Computed values

FeNi2 [P-3m1] by MGGAC => DOS within ~0.4 eV of EF 0.784 states/eV per atom, spin polarization P close to the Fermi level -66.13 %, largest local spin magnetic moment μ_spin 2.886 μB
TiBr2 [P-3m1] by r²SCAN+U+rVV10 => formation energy from the elements -1.47 eV/atom; vs lab value: formation enthalpy -398 kJ/mol (CdI2 type)
PdF2 [P21/c] by r²SCAN+rVV10 => in-plane conduction-band effective mass 2.0 m0, conduction-band density-of-states effective mass 3.1 m0, CB effective density of states at 300 K 1.4e+20 cm⁻³, gap to the next-higher conduction band 0.68 eV, effective mass of holes 3.2 m0, effective mass of holes within the layers 4.3 m0
HfSiO4 [I41/amd], Ti on Hf's site next to a vacancy of Hf by PBE0 (remark: Ti_Hf–v_Hf(-4) may not be converged; Ti_Hf–v_Hf(-5) may not be converged) => (5−/4−) defect level above the top of the valence band 5.94 eV
Zn3Ga2Se6 [R3], -2% (10-10) biaxial strain by HSE06 hybrid DFT => computed E_gap 2.25 eV
SrPuO4 [R-3m], (11-20) surface, 5.8 Å film by DFT (PBEsol) (remark: doubtful) => workfunction 3.90 eV
InGaAs2 channel with an a-AlO1.09N0.27 dielectric by r²SCAN with hybrid band edges (remark: a learned potential made the glass; this method failed its lab check) => conduction-band offset ΔEc (barrier for electrons) 2.731 eV, valence-band offset ΔEv (barrier for holes) 2.672 eV
ordered In0.5Ga1.5O3 [R-3] by DFT (PBEsol) => lowest Γ-point phonon frequency excluding acoustic modes (imaginary reported as negative) 107.6 cm-1, directionally averaged lattice thermal conductivity κL at 300 K 6.027 W m-1 K-1, lattice thermal conductivity perpendicular to the c axis at 300 K 6.625 W m-1 K-1, directionally averaged lattice thermal conductivity at 300 K without isotope scattering 6.037 W m-1 K-1
Hf3Ti3CoTe2 [P-62m] by r2SCAN meta-GGA => ε1 at 633 nm -2.6, imaginary dielectric function ε2(633 nm) 21
α-NiMoO4 by HISS (remark: doubtful) => effective mass of electrons 3.66 m0
LaZn2Al5 [Immm] by r2SCAN meta-GGA => interband part of Im ε(ω) at a photon energy of 0.5 eV 89, interband part of Im ε(ω) at a photon energy of 0.75 eV 55, interband part of Im ε(ω) at a photon energy of 1 eV 51, interband part of Im ε(ω) at a photon energy of 1.25 eV 47, interband part of Im ε(ω) at a photon energy of 1.5 eV 38, interband part of Im ε(ω) at a photon energy of 2 eV 30
rocksaline MgMoN2 by r2SCAN meta-GGA => mass density 6.38 g/cm^3, energy relative to competing phases -217 meV/atom, crystal binding energy relative to isolated atoms 5.30 eV/atom
Eu on AlAs(001) by r2SCAN meta-GGA => interfacial energy -1.92 J/m2
Ba3Er2O5Cl2 [I4/mmm] by GW (G₀W₀@r²SCAN) (remark: 4f levels left out) => computed E_gap 5.89 eV
Cu2ZrTeSeS [C2/m], evaluated at temperature T = 300 K by r2SCAN meta-GGA => third- to second-order force ratio F3/F2 in percent at classical thermal displacements 21, percentage contribution of four-phonon processes to the scattering of heat-carrying phonons 7, 100 × κC/(κP + κC) 4
Ti5Pb [Cmmm] by r2SCAN meta-GGA => formation energy from the elements -0.09 eV/atom